Computed values

Compound; Symmetry; Case; Method; Remark; Result
amorphous Sn0.1As0.24Se0.66; -; -; r²SCAN with HSE06's shift; a learned potential made the glass; refractive index at 1550 nm 2.805
Pd5Ag2Au2; P-1; -; DFT-r2SCAN; -; "reflectance (450 nm) 54 %; reflectance (550 nm) 59 %; reflectance (633 nm) 61 %; reflectance (650 nm) 62 %"
spinel zinc aluminum sulfide; -; n-type carriers; HSE06 + SOC; -; "highest power factor over relaxation time (300 K) 8.1 ×10¹⁰ W/(m K² s); highest power factor over relaxation time (600 K) 24 ×10¹⁰ W/(m K² s); highest power factor over relaxation time (900 K) 49 ×10¹⁰ W/(m K² s)"
Ta14NbRu; Cmmm; -; DFT-r2SCAN; -; "colour CIELAB (L*) 77; colour CIELAB (a*) 0.00; colour CIELAB (b*) 2; colour CIELAB (C*) 2"
Ag2CrSi; I4/mmm; -; DFT-r2SCAN; -; formation energy 0.08 eV per atom
Zn8Ga6Al; R-3; -; DFT-r2SCAN; -; "plasma frequency 6.21 eV; rms Fermi velocity 9.37 ×10⁵ m/s; resistivity times mean free path 12.7 ×10⁻¹⁶ Ω m²; lowest plasma frequency 5.96 eV; highest plasma frequency 6.69 eV; resistivity times mean free path along best axis 11.2 ×10⁻¹⁶ Ω m²"
V6GeSi; Pm-3; -; DFT-r2SCAN; -; net magnetic moment 0.17 μB per atom
Li2P2S6; C2/m; n-type carriers; HSE06 + SOC; -; "highest power factor over relaxation time (300 K) 6.6 ×10¹⁰ W/(m K² s); highest power factor over relaxation time (600 K) 19 ×10¹⁰ W/(m K² s); highest power factor over relaxation time (900 K) 28 ×10¹⁰ W/(m K² s)"
beryllium selenide; P4/nmm; -; r²SCAN+rVV10; -; "electron mass (in the ab plane) 0.32 m_e; electron mass (along c) 1.3 m_e"
Sr2BiZnO5; Cmc21; -; DFT-r2SCAN; -; "daylight through a 10 nm film 86 %; width of hyperbolic range 0.61 eV; mean interband ε2 from 800 to 2500 nm 0.05"
HfN/SiGe (100) stack; -; -; DFT-r2SCAN; -; interface energy 1.18 J/m²
Sr4AgIn; P21/m; -; DFT-r2SCAN; -; calculated band gap 0.00 eV
MgTcBr6; P-31m; -; r²SCAN+rVV10 shifted to the HSE06 gap; -; "calculated onset above band gap 0.23 eV; onset of direct absorption at 10 per μm 2.96 eV; direct absorption at 589 nm 0.00 per μm; efficiency of an ideal solar cell 0.5 μm thick by direct absorption 8.9 %"
hafnium titanate; I41md; (110) surface, terminated by 2 O, with HfTi beneath; DFT-r2SCAN; -; tensile surface stress averaged over directions 0.1 N/m
Sc2Co2Zn; Immm; -; DFT (LDA); -; density of states within about 0.2 eV of the Fermi level 0.741 states/eV per atom
SrAgPdGe2; I-4m2; -; PBEsol+DMFT; -; "largest lasting moment of a d shell in the paramagnet 0.018 μB; largest instantaneous moment of a d shell 0.676 μB; mass enhancement of the quasiparticles 1.007"
Li4RuPdGa2; P-4m2; -; DFT-r2SCAN; -; "states at the Fermi level per eV per atom of its element (Ru 4d) 0.83; states at the Fermi level per eV per atom of its element (Pd 4d) 0.15; states at the Fermi level per eV per atom of its element (Ga 4s) 0.044; states at the Fermi level per eV per atom of its element (Ga 4p) 0.47"
Nb3RuCN2; Imm2; -; PET-MAD-S 1.6 (machine-learned potential); -; volume 11.8 Å³ per atom
KSb3O4Cl2; Amm2; -; r²SCAN shifted to the HSE06 gap; -; "onset of direct absorption at 1 per μm 3.28 eV; calculated onset above band gap 0.30 eV; onset of direct absorption at 10 per μm 4.28 eV; direct absorption at 589 nm 0.00 per μm; efficiency of an ideal solar cell 0.5 μm thick by direct absorption 2.1 %"
NiAlGe; F-43m; -; DFT-r2SCAN; -; "shear modulus 59.2 GPa; Young's modulus 155 GPa; Poisson ratio 0.31; density 6.02 g/cm³; hydrostatic bulk modulus 137 GPa; universal anisotropy index 0.17"
SrGeTeO6; P312; chromium atom occupying a tellurium lattice site; r²SCAN with HSE06 band edges; further charges may be stable; "zero phonon line (hole capture at charge -1) 2.60 eV; relaxation energy (hole capture at charge -1) 0.83 eV; mean phonon energy (hole capture at charge -1) 67 meV; lower bound on the Huang Rhys factor (hole capture at charge -1) 12.3; classical barrier to nonradiative capture (hole capture at charge -1) 0.94 eV; emission peak if radiative (hole capture at charge -1) 1.77 eV"
MgTa2N4; Cmcm; carbon atom occupying a nitrogen lattice site (next to 2 Mg and 2 Ta), 1 in 24; DFT-PBEsol; -; "net spin moment of the cell 1 μB; largest spin moment on one atom 0.375 μB"
Sc5Ge2Te2; Cmce; (001) surface, terminated by 2 Sc, with Ge beneath; DFT-r2SCAN; -; outer atoms move out from slab middle (Sc) -0.18 Å
HoWB4; Pbam; neutral tungsten vacancy, W-rich; DFT-r2SCAN; -; formation energy 3.41 eV